- MnCo2InN (P4/mmm, tetragonal): PBEsol+DMFT computed band gap 0.00 eV
- GaAl4PSb4 (Imm2, orthorhombic), (100) face, 6.4 Å thick film: HISS computed band gap 0.87 eV